First-principles data

| Crystal | Space group | System | Theory | Remark | Result | measured |
|---|---|---|---|---|---|---|
| ZnGaScO4 | R3m | +0.75% (0001) biaxial strain | r2SCAN | - | static relative permittivity 15 | - |
| SrZrP2O8(010) | P-1 | top layer Sr, then O, from the bulk band edges | HSE06 | - | surface IP 6.2 eV | - |
| HZO | Cmmm | Ti on the Zr site | HSE06 | further charges may be stable | emission bandwidth at 300 K for hole capture by a center of charge -1 0.75 eV | - |
| BiAl2Au5 | Immm | - | r2SCAN | - | real part ε1 of the complex permittivity for 633 nm light -15; imaginary part of the dielectric function at 633 nm 22 | - |
| InRh5Mg4 | P4/mmm | - | r2SCAN | - | Vzz at the In nucleus -2.65 ×10²¹ V/m²; EFG asymmetry parameter η at the In site 0.00; modulus of the indium nuclear quadrupole coupling e²Qq/h 49.6 MHz; highest pure quadrupole resonance frequency of indium 8.26 MHz | - |
| GaLa2Si2 | C2/m | - | r2SCAN | - | interband ε2 averaged over 800–2500 nm 30 | - |
| Ag4K3F12 | Im-3 | - | r2SCAN | - | Vzz at the F nucleus 18.0 ×10²¹ V/m²; EFG asymmetry parameter η at the F site 0.05 | - |
| hafnium(IV) nitride | Fd-3m | for T = 300 K | r2SCAN | - | size of cubic forces relative to harmonic forces in per cent for classical thermal motion 13; four-phonon scattering as a percentage of all scattering of heat-carrying phonons 6; wave-like tunneling share of κL in percent 4 | - |
| Hf7ScCsO16 | P1 | temperature: 300 | r2SCAN | - | lattice contribution to the c-axis thermal conductivity at 300 K from Boltzmann transport theory at the r2SCAN level 3.77 W m-1 K-1 | - |
| In2Pt3(10-10) | P6_3/mmc | top layer Pt2In3, then 4 Pt | r2SCAN | - | γ_surf 1.3 J/m2 | - |
| TlBa2(OH)7 | C2/c | holes | r²SCAN + spin-orbit coupling | The holes are so heavy that they may hop rather than move in bands, which the calculation assumes | maximum power factor per unit relaxation time (PF/τ) at 300 K 6.0 ×10¹⁰ W/(m K² s); maximum power factor per unit relaxation time (PF/τ) at 600 K 5.7 ×10¹⁰ W/(m K² s) | - |
| CoLaSi | P4/nmm | - | rev-vdW-DF2 | - | enthalpy of formation -0.7 eV per atom | - |
| YNiGa | P-62m | - | r2SCAN | - | N_4d(EF) of Y in states/(eV·Y atom) 0.85; N_3d(EF) of Ni in states/(eV·Ni atom) 0.52; N_4s(EF) of Ga in states/(eV·Ga atom) 0.030; N_4p(EF) of Ga in states/(eV·Ga atom) 0.69 | - |
| GaIn3 | Pmmn | - | r2SCAN | - | L* 94; CIE 1976 a* coordinate 0.00; CIELAB yellow-blue coordinate b* -1; chroma C* 1 | - |
| InAu4AgMg2 | R-3m | - | r2SCAN | - | unscreened Drude plasma frequency ħω_p 7.61 eV; smallest principal value of unscreened ħω_p 7.20 eV; −Re(ε)/Im(ε) at a wavelength of 633 nm 1.1; solar-weighted absorptance of an optically thick sample 18 %; light transmittance τv of a 10 nm layer 20 %; hyperbolic spectral bandwidth Δ(ħω) 0.00 eV | - |
| vertical PtTeSe/Mo0.5W0.5S2 heterostructure of monolayers | - | - | r²SCAN+rVV10 with HSE06 band edges | - | electron barrier from Mo0.5W0.5S2 into PtTeSe -0.494 eV | - |
| copper germanate | C2/m | 2D form, thickness of 2 layers | rVV10 | not the ground state | total magnetic moment per atom 0.2 μB per atom | - |
| Co3C | Pnma | - | r2SCAN | - | vib. free energy (50 K) 51 meV atom⁻¹; vib. free energy (100 K) 50 meV atom⁻¹; vib. free energy (200 K) 39 meV atom⁻¹; vib. free energy (298 K) 19 meV atom⁻¹; vib. free energy (600 K) -80 meV atom⁻¹; vib. free energy (1000 K) -270 meV atom⁻¹ | - |
| NbAg3Se2S2 | Cmm2 | hole transport | HSE06 + spin-orbit coupling | - | maximum power factor per unit relaxation time (PF/τ) at 300 K 14 ×10¹⁰ W/(m K² s); maximum power factor per unit relaxation time (PF/τ) at 600 K 37 ×10¹⁰ W/(m K² s); maximum power factor per unit relaxation time (PF/τ) at 900 K 56 ×10¹⁰ W/(m K² s) | - |
| ZnRuLa3 | P-1 | ruthenium-99 Mössbauer spectra | r2SCAN | - | isomer shift (IS) at the Ru site relative to Ru metal 0.22 mm/s; quadrupole coupling eQV_zz at the Ru site -0.88 mm/s; Vzz at the Ru nucleus -11.4 ×10²¹ V/m²; EFG asymmetry parameter η at the Ru site 0.64 | - |
| Zr3Al | Pm-3m | - | r2SCAN | - | orientation-averaged shear modulus G 59.1 GPa; aggregate Young's modulus 149 GPa; polycrystalline Poisson's ratio ν 0.258; elastic tensor component C11 153 GPa; elastic tensor component C12 76.8 GPa; elastic tensor component C13 76.8 GPa | Young's modulus = 135 GPa (L1_2) |
| Bi3O3(AsO4) | R3m | holes | r²SCAN + spin-orbit coupling | - | maximum power factor per unit relaxation time (PF/τ) at 300 K 23 ×10¹⁰ W/(m K² s); maximum power factor per unit relaxation time (PF/τ) at 600 K 39 ×10¹⁰ W/(m K² s); maximum power factor per unit relaxation time (PF/τ) at 900 K 45 ×10¹⁰ W/(m K² s) | - |
| SrY2Si3O10 | P-1 | - | r2SCAN | - | wavenumber of the highest-lying longitudinal polar phonon 1094 cm-1 | - |
| Sc2Ti2O7 | C2/m | (20-1) surface | r²SCAN+U+rVV10 | - | γ_surf 1.2 J/m2 | - |
| monoclinic hafnia | P2_1/c | complex formed by Sr on the Hf site and Zr on the Hf site | r2SCAN | - | (-/0) defect level above the top of the valence band 0.09 eV; (2-/-) defect level above the top of the valence band 0.44 eV | - |
| CdErCsTe3 | Cmcm | Li on the Cd site, in the growth limit that most favours this defect | r²SCAN+rVV10 with HSE06 band edges | - | formation energy in the +1 charge state with the Fermi level at the valence band maximum 1.17 eV; formation energy in the 0 charge state with the Fermi level at the valence band maximum 0.69 eV; formation energy in the -1 charge state with the Fermi level at the valence band maximum 0.73 eV | - |
| Ga4Cu5Sr2 | Fmmm | - | r2SCAN | - | average Bader volume of Sr 19.2 Å³; average Bader volume of Cu 17.6 Å³; average Bader volume of Ga 19.0 Å³ | - |
| VGa3O7 | R3m | - | r2SCAN | doubtful | average electron effective mass 5.16 mₑ | - |
| PtPdFe4 | F-43m | - | r2SCAN | - | logarithmic volume derivative of the magnetic moment 0.48; bulk modulus B 188 GPa | - |
| Ac2Zr2O7 | P21 | - | HSE06 (on a learned potential's structures, which DFT didn't relax again where its forces were small, with any size correction from that potential's own relaxations, and in HSE06's lattice) | here with no correction for the supercell's size | copper interstitial migration energy along the most favorable pathway (HSE06) 0.45 eV | - |
| sphalerite zinc selenide | - | complex formed by a vacant Se site and a vacant Zn site | HSE06 | the host may rearrange around v_Se–v_Zn(+2); shallow levels aren't counted | highest stable q 2 e | - |
| Bi3Ba4O10(103) | I4/mmm | top layer BiO, then O and BiO | r2SCAN | - | workfunction 4.0 eV | - |